First-principles data

r2SCAN predicts that NiScB3 (#63) has a volume of the unit cell (20 atoms) of 183.0 Å³.
rev-vdW-DF2 predicts that PbSi4C3Ge2 (Imm2) has a volume of the unit cell of 325.7 Å³, a number of formula units Z of 2 and a volume per atom of 16.29 Å³.
CHGNet 0.3.0 (machine-learned potential) gives AuNi4 (#166) a volume of the unit cell (hexagonal axes) of 188.7 Å³ and a number of formula units Z of 3.
HSE12s gives LuIrSi3 (I4mm) a volume of the unit cell of 165.4 Å³, a number of atoms in the cell of 10 and a volume per atom of 16.54 Å³.